DFT results

r²SCAN+rVV10 predicts that MgSiS3 (P21/m) has a valence-band density-of-states effective mass of 3.2 m0, a Nv at 300 K of 1.4e+20 cm^-3 and a splitting of the top two valence bands of 0.10 eV.
r²SCAN+rVV10 predicts that CdC2H3PO3·H2O (Pmn21) has a valence-band density-of-states effective mass of 3.3 m0, a Nv at 300 K of 1.5e+20 cm^-3 and a splitting of the top two valence bands of 0.10 eV.